Simulation summary

Cu4Zn3Ge (Im-3m, no. 229)
functional: DFT (r2SCAN)
unit-cell volume: 204.3 Å³
number of atoms in the cell: 16

Ag5PS4Cl2 (Amm2, no. 38)
functional: MACE-MPA-0 (machine-learned potential)
cell volume V (Z = 2): 542.3 Å³

BaMgGe (Pnma, no. 62)
functional: GAM
remark: doubtful: it relaxed to a cell whose proportions differ from the given one's by over 8%
unit cell volume: 357.3 Å³
number of atoms in the cell: 12
volume per atom: 29.78 Å³

Pd3Ga (I4/mcm, no. 140)
functional: DFT (PBE)
unit cell volume (16 atoms): 242.7 Å³

Y3Sc3FeSbP (Pm, no. 6)
functional: DFT (PBEsol)
conventional cell volume (Z = 1): 196.5 Å³

Pd3CuAg2O6 (P2/m, no. 10)
functional: rMS-RPBEl
unit cell volume (12 atoms): 159.2 Å³

ScAlGa (Cmcm, no. 63)
functional: rSCAN
unit-cell volume (12 atoms): 217.0 Å³

CaCu (P63/mmc, no. 194)
functional: optPBE-vdW
volume of the conventional unit cell: 214.6 Å³
number of formula units Z: 4
volume per atom: 26.83 Å³

BaTiO3 (barium metatitanate) (C2221, no. 20)
functional: hybrid DFT (HSE06)
cell volume: 792.9 Å³
number of formula units Z: 12

AlIn3N4 (Amm2, no. 38)
functional: DFT (r2SCAN)
unit cell volume: 236.7 Å³
number of atoms in the cell: 16
volume per atom: 14.80 Å³

HfCrN (P4/nmm, no. 129)
functional: HISS
conventional cell volume: 70.00 Å³
number of atoms in the cell: 6

BaCu2O4 (I41/a, no. 88)
functional: r2SCAN+U
conventional cell volume: 372.7 Å³
number of formula units Z: 4

cubic KSF
functional: DFT (r2SCAN)
volume of the conventional unit cell: 518.8 Å³
number of formula units Z: 4

InAlAsSb (P3m1, no. 156)
functional: DFT-LDA
cell volume V: 111.2 Å³
number of formula units Z: 1
volume per atom: 27.81 Å³

Cs3Sb2I9 (P-3m1)
functional: LAK
cell volume (14 atoms): 674.1 Å³

HfFePtSi2 (I-4m2, no. 119)
functional: hybrid DFT (HSE06)
cell volume V (10 atoms): 144.0 Å³

Hf3ZrSb2P2 (P3m1, no. 156)
functional: DFT (r2SCAN)
volume of the conventional unit cell: 165.8 Å³
number of formula units Z: 1

InAlSb2 (R3m, no. 160)
functional: DFT (r2SCAN)
cell volume V (hexagonal axes): 386.5 Å³
number of formula units Z: 3

CuAu-type NbIr
functional: hybrid DFT (HSE06)
unit cell volume: 31.26 Å³
number of atoms in the cell: 2

BaY2Si2O7F2 (P-1)
functional: DFT (r2SCAN)
unit-cell volume (28 atoms): 374.1 Å³

Sr4Bi2O (I4mm, no. 107)
functional: PBEsol+D3
remark: doubtful
unit cell volume: 417.6 Å³
number of atoms in the cell: 14

Li2Mg2SbBi (P4mm)
functional: DFT-LDA
cell volume V (Z = 1): 139.7 Å³

CaIrSn (P4/nmm)
functional: PET-OMAD-S (machine-learned potential)
unit cell volume: 134.6 Å³
number of atoms in the cell: 6

SnIn4Te7 (P-3m1, no. 164)
functional: rev-vdW-DF2
cell volume V (Z = 1): 375.7 Å³

Ra2Sn (Fm-3m, no. 225)
functional: hybrid DFT (HSE06)
volume of the unit cell (12 atoms): 649.2 Å³

Cd4SbAsI2 (I-4, no. 82)
functional: r2SCAN+SOC
unit cell volume: 576.6 Å³
number of atoms in the cell: 16
volume per atom: 36.04 Å³

Mg3Cu3P4 (P-43m, no. 215)
functional: PET-OMAD-S (machine-learned potential)
conventional cell volume (Z = 1): 174.3 Å³

NaMoCl6 (R-3, no. 148)
functional: DFT-LDA
volume of the conventional unit cell (hexagonal axes, Z = 3): 532.5 Å³

Ge2MnReO6 (Fm-3m, no. 225)
functional: CHGNet 0.3.0 (machine-learned potential)
cell volume: 496.7 Å³
number of atoms in the cell: 40

CsTaB6O12 (R-3, no. 148)
functional: r2SCAN+rVV10
unit cell volume (hexagonal axes, Z = 3): 730.2 Å³

CaNi2Sn3 (C2/m, no. 12)
functional: DFT (r2SCAN)
unit-cell volume (Z = 6): 733.7 Å³
volume per atom: 20.38 Å³

AlO(OH) (aluminium oxide hydroxide) (Pmn21, no. 31)
functional: r2SCAN+D3
unit cell volume: 55.84 Å³
number of formula units Z: 2